crystal; space group; theory; result
trigonal CsKPbF6; P3m1; SevenNet-0 (machine-learned potential); "unit cell volume (Z = 1) 179.1 Å³; volume per atom 19.90 Å³"
cubic MgLaAuAl; F-43m; PET-OMat-S (machine-learned potential); unit cell volume (16 atoms) 370.3 Å³
orthorhombic AlTaO4; Cmmm; CHGNet 0.3.0 (machine-learned potential); "unit cell volume 126.4 Å³; number of formula units Z 2"
monoclinic LuCd4O(BO3)3; Cm; MS2; unit cell volume (Z = 2) 420.8 Å³
orthorhombic Co3AgCu4; Pmm2; EAM (force field); unit cell volume (Z = 1) 99.38 Å³
orthorhombic MoRu2; Cmcm; DFT (r2SCAN); "unit cell volume 170.3 Å³; number of atoms in the cell 12"
monoclinic AgAuS2; C2/m; DFT (r2SCAN); "unit cell volume 168.5 Å³; number of atoms in the cell 8"
hexagonal NaAuTe; P63mc; DFT (PBEsol); "unit cell volume 155.5 Å³; number of atoms in the cell 6; volume per atom 25.92 Å³"
Ta2Si4C5; R-3m; rVV10; "unit cell volume (hexagonal axes) 381.3 Å³; number of atoms in the cell 33; volume per atom 11.56 Å³"
monoclinic Sr2HfSnO6; C2/m; DFT (r2SCAN); "unit cell volume 269.4 Å³; number of formula units Z 2; volume per atom 13.47 Å³"
In5As2Sb3; R-3m; PET-OMAD-S (machine-learned potential); "unit cell volume (hexagonal axes) 763.4 Å³; number of formula units Z 3"
hexagonal MoAl5; P6322; DFT (r2SCAN); unit cell volume (Z = 2) 181.6 Å³